Calculated properties

crystal  space group  theory  result
RhLaNP  P4/nmm, no. 129  DFT (PBEsol)  unit cell volume (Z = 2) 124.3 Å³; volume per atom 15.54 Å³
In6AgBa  P4/mmm, no. 123  DFT (PBEsol)  unit cell volume 215.1 Å³; number of formula units Z 1; volume per atom 26.89 Å³
SnNbBa2O6  P4/mmm, no. 123  DFT (PBEsol)  unit cell volume (Z = 1) 141.2 Å³; volume per atom 14.12 Å³
MgO  Fm-3m  SevenNet-0 (machine-learned potential)  unit cell volume 77.02 Å³; number of atoms in the cell 8
HfMg6O8  Fm-3m, no. 225  optB88-vdW  unit cell volume 634.0 Å³; number of atoms in the cell 60
CrB2C2  Pnnm  DFT (PBE)  unit cell volume 80.00 Å³; number of atoms in the cell 10
Hf6CuGa2  P-62m  DFT (r2SCAN)  unit cell volume (Z = 1) 174.4 Å³
Ti2CaS5  C2, no. 5  r2SCAN0  unit cell volume (Z = 6) 1026 Å³; volume per atom 21.38 Å³